ZnAlAsSe in Pmn2₁ (bands: hse06, direction: fastest, kelvin: 300, field: 100, length: 50) was studied in ensemble Monte Carlo (on r²SCAN's valleys corrected by HSE06), where its Monte Carlo electron mobility along the field equals 1100 cm2/V·s.